DFT results

We ran r2SCAN meta-GGA on the (10-11) facet of Sr$_4$PtO$_6$ (space group R-3c) (terminated by O over 2 Sr, from the bulk band edges) and found that its conduction band minimum below the vacuum level is 0.36 eV.

We ran r2SCAN+U on the (110) facet of cubic perovskite KMnF$_3$ (space group Pm-3m) (terminated by a half-occupied layer of F over KMnF, from the bulk band edges) and found that its conduction band minimum below the vacuum level is 1.94 eV.

When the (210) facet of Cd$_7$ZnTe$_8$ (space group F-43m) (terminated by 2 Te (out of 3 Te) over Cd$_3$Zn, from the bulk band edges) is calculated with r2SCAN+rVV10, the conduction band minimum below the vacuum level is 4.66 eV.

When the (20-3) surface of PtSi3P2 (space group P1) (ending in SiP over PtSi2P, from the bulk band edges) is calculated with HSE06 hybrid DFT, the conduction band minimum below the vacuum level is 4.32 eV.

We ran optB86b-vdW on the (010) surface of Cd2HgSe2Te (space group Imm2) (11.1 Å film) and found that its conduction band minimum below the vacuum level is 4.71 eV.

When the (10-10) facet of La$_3$MnGaS$_7$ (space group P6$_3$) (terminated by a half-occupied layer of Mn over S, from the bulk band edges) is calculated with HSE06 hybrid DFT, the conduction band minimum below the vacuum level is 2.36 eV.

We ran HSE06 hybrid DFT on the (102) facet of BaMnPF (space group P4/nmm) (terminated by MnF over Ba, from the bulk band edges) and found that its conduction band minimum below the vacuum level is 1.71 eV.

We ran r2SCAN+D3(BJ) on an ultrathin sheet of HfSnS$_4$ (space group P2$_1$/m) (1L) and found that its conduction band minimum below the vacuum level is 5.19 eV.

When the (110) facet of Aurivillius-phase BaBi$_2$Nb$_2$O$_9$ (terminated by a half-occupied layer of O over BaBi$_2$Nb$_2$O$_3$, from the bulk band edges) is calculated with HSE06 hybrid DFT, the conduction band minimum below the vacuum level is 4.35 eV.

We ran r2SCAN meta-GGA on the (011) facet of GaIrS (space group Pmn2$_1$) (terminated by S over Ir, from the bulk band edges) and found that its conduction band minimum below the vacuum level is 4.68 eV.

We ran r2SCAN meta-GGA on a (001) thin film of CaTiF$_6$ (thickness ~8 Å, Cl replacing the outermost F atoms) and found that its conduction band minimum below the vacuum level is 4.86 eV.